MnCo in Pm-3m by DFT (PBE) => unit-cell volume (2 atoms) 23.21 Å³
Nb2RuNiSn2 in I-42d by DFT (PBEsol) => unit-cell volume (24 atoms) 440.9 Å³, volume per atom 18.37 Å³
Sr16GeSi7O32 in P1 by r2SCAN0 => unit-cell volume 779.0 Å³, number of atoms in the cell 56, volume per atom 13.91 Å³
PtRuTe4 in Pmn21 by DFT (r2SCAN) => unit-cell volume 307.3 Å³, number of atoms in the cell 12, volume per atom 25.61 Å³
In2Ga2Se3Te in P3m1 by PET-MAD-S 1.6+D3(BJ) (machine-learned potential) => unit-cell volume 226.8 Å³, number of formula units Z 1
CoRu3 in P-6m2 by MACE-MPA-0 (machine-learned potential) => unit-cell volume 53.12 Å³, number of formula units Z 1, volume per atom 13.28 Å³
In2Te5 in I4/m by DFT (PBEsol) => unit-cell volume 464.9 Å³, number of atoms in the cell 14
TaWS2Se2 in P3m1 by r2SCAN+rVV10 => unit-cell volume 120.9 Å³, number of formula units Z 1, volume per atom 20.15 Å³
CuBiTe3 in Cmc2_1 by hybrid DFT (HSE06) => unit-cell volume 649.0 Å³, number of atoms in the cell 20, volume per atom 32.45 Å³
HgTe2 in P3221 by r2SCAN+rVV10 => unit-cell volume (9 atoms) 291.7 Å³
Mg2AgInSe4 in I-42m by N12 => unit-cell volume 426.1 Å³, number of formula units Z 2
PbBiO2F in P21/m by hybrid DFT (HSE06) => unit-cell volume 184.2 Å³, number of atoms in the cell 10